{"compound": "LiMn₃S₄F₂", "space_group": "P-3m1, #164", "method": "r2SCAN+rVV10", "degree of transport spin polarisation [%]": 100}